triclinic C12H8Br2AuN4 in P-1; HSE06+D3(BJ); unit-cell volume 340.5 Å³; number of formula units Z 1
Ba5 O18 Pb1 Sr2 Ta4 in P$\bar{6}$, no. 174; r²SCAN; unit-cell volume 492.8 Å³; number of atoms in the cell 30; volume per atom 16.43 Å³